Rb2SrCeBr8 (space group P2/m) by r2SCAN+rVV10 → conventional cell volume (Z = 1) 477.5 Å³, volume per atom 39.79 Å³